Calculated properties

Compound & Space group & Method & Remark & Result \\
\hline
chalcopyrite AgFeSe2 & I-42d & B3LYP & in its own antiferromagnetic order & magnetization M 0.00 Bohr magnetons per atom \\
BrMoNdO$_{4}$ & P$\bar{1}$ & r2SCAN & - & LTC in the direction of easiest heat flow at 300 K from the phonon Boltzmann equation at the r2SCAN level 1.44 W m⁻¹ K⁻¹ \\
CuTe$_{5}$Y$_{6}$ & C2/m & r²SCAN+rVV10 & - & absorption cross section per unit volume of a small sphere in water from 400 to 700 nm 13 μm²/μm³; absorption cross section per unit volume of a small sphere in water from 700 to 1350 nm 12 μm²/μm³ \\
ErV2Al20 & Fd-3m & r2SCAN & - & ε$_{1}$ at 633 nm -13; absorptive part ε$_{2}$ of the complex permittivity for 633 nm light 30 \\